Simulation summary

At the DFT-r2SCAN level, Ag2CdZn (No. 225) shows a unit cell volume of 275.0 Å³ and a number of formula units Z of 4.
At the DFT-PBEsol level, Ca2InPd (No. 123) shows a unit cell volume (4 atoms) of 95.92 Å³ and a volume per atom of 23.98 Å³.
According to PET-OMat-S (machine-learned potential), Na4FeO3 (Cc) has a unit cell volume of 495.0 Å³, a number of atoms in the cell of 32 and a volume per atom of 15.47 Å³.
At the r2SCAN+rVV10 level, KN2Na2Ni2 (No. 65) shows a unit cell volume of 241.5 Å³, a number of formula units Z of 2 and a volume per atom of 17.25 Å³.
At the DFT-r2SCAN level, Ca4Al2Si2O11 (R-3c) shows a unit cell volume (hexagonal axes) of 1228 Å³ and a number of atoms in the cell of 114.
According to DFT (LDA), CaNaP (No. 216) has a unit cell volume (12 atoms) of 289.8 Å³ and a volume per atom of 24.15 Å³.
According to DFT-PBE, GeO6Sr2Zr (No. 225) has a unit cell volume of 512.8 Å³, a number of atoms in the cell of 40 and a volume per atom of 12.82 Å³.
At the PET-OMat-S+D3(BJ) (machine-learned potential) level, AlInPSb (No. 8) shows a unit cell volume (24 atoms) of 646.3 Å³.